## vanadium dioxide (space group P$\bar{3}$m1, #164)
LDA results
conventional cell volume (3 atoms): 30.45 Å³

## AlGa$_5$N$_6$ (space group P3m1, #156)
r2SCAN results
cell volume (12 atoms): 137.9 Å³

## LaAuBi2 (space group P4/nmm)
r²SCAN+rVV10 results
volume of the unit cell (8 atoms): 221.1 Å³

## ZrNi$_4$Sn (space group F$\bar{4}$3m, #216)
BEEF-vdW results
unit cell volume: 337.6 Å³
number of formula units Z: 4
volume per atom: 14.07 Å³

## AuPd$_2$ (space group Fm$\bar{3}$m, #225)
SevenNet-0 (machine-learned potential) results
cell volume: 237.9 Å³
number of atoms in the cell: 12

## ZnYPd$_2$ (space group P4/mmm, #123)
LDA results
cell volume V (Z = 1): 66.76 Å³

## WCu (space group R$\bar{3}$m, #166)
LDA results
unit cell volume (hexagonal axes, 6 atoms): 81.33 Å³

## Tl$_3$SbTeS$_2$ (space group Cm, #8)
r²SCAN+rVV10 results
unit cell volume: 422.0 Å³
number of formula units Z: 2

## RhAuBe$_2$ (space group Fm$\bar{3}$m, #225)
r2SCAN results
unit cell volume (16 atoms): 182.6 Å³

## Cu2ZrTe3 (space group C2/m)
PBEsol results
conventional cell volume (Z = 4): 577.0 Å³

## Nb$_2$S$_3$Se (space group P3m1, #156)
rev-vdW-DF2 results
conventional cell volume: 120.3 Å³
number of formula units Z: 1

## Cu$_2$Al (space group Fm$\bar{3}$m, #225)
PBEsol results
unit cell volume (12 atoms): 176.6 Å³
volume per atom: 14.72 Å³

## CaMnP2O7 (space group P21/c)
r²SCAN+U results
volume of the unit cell (44 atoms): 535.5 Å³

## NiGeP2 (space group P-1)
PBE results
unit cell volume (Z = 4): 255.8 Å³

## Pd$_2$Si$_3$ (space group P6$_3$/mmc, #194)
PET-OMat-S (machine-learned potential) results
unit cell volume (10 atoms): 161.2 Å³

## As$_3$PTe$_6$ (space group Pm, #6)
PET-OMat-S+D3(BJ) (machine-learned potential) results
volume of the conventional unit cell (10 atoms): 265.7 Å³

## In4GaAl3N8 (space group P3m1)
r2SCAN results
unit cell volume: 209.3 Å³
number of formula units Z: 1

## Li$_6$SiWS$_8$ (space group P$\bar{4}$2m, #111)
r2SCAN results
cell volume: 426.3 Å³
number of atoms in the cell: 16
volume per atom: 26.64 Å³

## Ba$_3$Mg$_3$In$_2$Ge (space group P$\bar{6}$2m, #189)
PET-MAD-S 1.6 (machine-learned potential) results
conventional cell volume (9 atoms): 291.7 Å³
volume per atom: 32.42 Å³

## Ni3In5Al (space group P3m1)
MACE-MPA-0 (machine-learned potential) results
volume of the conventional unit cell: 175.1 Å³
number of atoms in the cell: 9

## Tl$_3$BiSe$_4$ (space group I4/mmm, #139)
r2SCAN results
volume of the unit cell: 453.5 Å³
number of atoms in the cell: 16
volume per atom: 28.35 Å³

## Tl$_2$TcF$_6$ (space group P$\bar{3}$m1, #164)
r2SCAN results
unit cell volume (9 atoms): 148.3 Å³
volume per atom: 16.48 Å³

## CuPt-ordered In$_2$AsSb
MACE-MPA-0 (machine-learned potential) results
volume of the conventional unit cell (hexagonal axes): 395.4 Å³
number of atoms in the cell: 12

## GaSbSe$_2$Te (space group R3m, #160)
PBE+D3(BJ) results
conventional cell volume (hexagonal axes): 379.9 Å³
number of atoms in the cell: 15

## AgMnF₅ (space group No. 15)
r2SCAN results
unit-cell volume (28 atoms): 399.0 Å³

## Zn$_3$S$_2$Se (space group Cmc2$_1$, #36)
r²SCAN+SOC results
unit-cell volume: 494.3 Å³
number of formula units Z: 4
volume per atom: 20.59 Å³

## Mg$_3$Zn$_2$O$_5$ (space group Immm, #71)
r2SCAN results
cell volume V: 189.3 Å³
number of formula units Z: 2

## Na$_4$Y$_2$ScInSe$_8$ (space group C2/m, #12)
PBEsol results
cell volume V: 769.9 Å³
number of atoms in the cell: 32

## RuIrO4 (space group Cmmm)
r2SCAN results
cell volume: 127.1 Å³
number of formula units Z: 2

## ScGaN$_2$ (space group P$\bar{3}$m1, #164)
MACE-MPA-0 (machine-learned potential) results
volume of the conventional unit cell: 126.8 Å³
number of atoms in the cell: 12
volume per atom: 10.57 Å³

## AsNi2GaO6 (space group R3)
PBEsol results
unit-cell volume (hexagonal axes): 285.6 Å³
number of atoms in the cell: 30

## Cs$_2$TlMnF$_6$ (space group Fm$\bar{3}$m, #225)
PBE results
unit cell volume (40 atoms): 822.0 Å³
volume per atom: 20.55 Å³